Calculated properties

r2SCAN+rVV10 predicts that TlTaO3 (space group Pm-3m, No. 221) has a magnetic moment per formula unit of 0.00 μB.
r²SCAN predicts that Zr2MnRh (space group P4/mmm, No. 123) has a total magnetic moment per formula unit of 2.1 μB.
MGGAC predicts that Sc2HfTiRu2Co2 (space group P4mm) (remark: another spin order may be lower) has a net magnetisation of 0.82 μB per formula unit.
r²SCAN predicts that IrTl2AsO8 (space group Cmmm, No. 65) (remark: another spin order may be lower) has a magnetic moment per formula unit of 1.76 μB.